Calculated properties

Ga₆CuNi₅ [Cmmm, orthorhombic] by DFT-r2SCAN -> conventional cell volume (Z = 2) 290.2 Å³